When AgCuMgF6 (space group P-31c) is calculated with DFT-r2SCAN, the average electron effective mass is 9.00 m_e.